compound & symmetry & system & theory & remark & result \\
\hline
Sb4STe5 & C2/m & sheet, 2 layers & PBEsol+D3(BJ) & - & theoretical smallest direct gap 0.461 eV \\
monoclinic SnMoSSe3 & #6 & - & r2SCAN+rVV10 & - & mean bond length between the Mo site and its 6 nearest neighbours 2.519 Å \\
Ho2Mo2C3 & C2/m & - & DFT-r2SCAN & - & free-carrier plasma frequency 2.6 eV; root mean square electron velocity on the Fermi surface 0.30 ×10⁶ m/s; N(EF) for both spins 0.42 per eV per atom; total e–ph coupling constant 0.47; transport electron-phonon coupling constant 0.51; phonon energy at 50% of the integrated transport EPC strength λtr 26 meV \\
hexagonal SrMg6Au4 & #187 & neutral Mg antisite on the Au site (9-fold site), 33-atom cell, μi = μi(pure element) & r2SCAN+SOC & doubtful: it includes the strain energy of another functional's geometry & E_form 2.70 eV \\
orthorhombic RaSiN2 & #64 & - & DFT-HSE06 & - & theoretical band gap 3.81 eV \\
hexagonal Fe3SnGe2 & #191 & - & DFT-r2SCAN & - & total magnetic moment per atom 0.00 μB per atom \\
tetragonal LaAgTa2O7 & #119 & - & DFT-r2SCAN & signs depend on the cell's orientation & piezoelectric polarisation per unit strain, e15 0.53 C/m2; piezoelectric polarisation per unit strain, e31 0.18 C/m2 \\
orthorhombic Ti3AuO & #63 & - & DFT-r2SCAN & - & interband imaginary permittivity ε″ at 3 eV 13; interband imaginary permittivity ε″ at 5 eV 5.6 \\
trigonal CrVWO6 & #163 & - & r2SCAN+U & - & conduction-band effective mass 2.80 m_0 \\
Y6AsTe3S2 & C2/m & - & r2SCAN+rVV10 & - & Fermi-level density of states g(EF) in the presence of SOC 0.31 per eV per atom \\
monoclinic CaSbS2I & #12 & - & r2SCAN+rVV10 & - & E_form -1.20 eV per atom \\
tetragonal ordered ScMg0.25Zn0.75 & #123 & - & DFT-r2SCAN & - & theoretical band gap 0.00 eV \\